Simulation summary

r2SCAN+U+rVV10, without spin-orbit coupling, averaged at 300 K, over all directions run on monoclinic nickel dioxide [C2/m, no. 12] finished: average hole effective mass = 6.04 m_e